Calculated properties

Q: What does vdW-DF3-opt1 give for rhombohedral SnCdRb$_{2}$Br$_{6}$ in R3?
A: The unit cell volume (hexagonal axes) is 1017 Å³ and the number of atoms in the cell is 30.

Task: estimate the PET-MAD-S 1.6 (machine-learned potential) result for Sb2Ga2Al3As7 in R3m.
Answer: cell volume V (hexagonal axes, Z = 3) 1081 Å³

Task: estimate the r2SCAN result for triclinic W$_{4}$Cu$_{2}$O$_{13}$ in P1.
Answer: unit-cell volume 492.1 Å³ and number of atoms in the cell 38

Task: estimate the PBEsol result for YSc3C2S2 in P3m1.
Answer: cell volume V (Z = 1) 126.3 Å³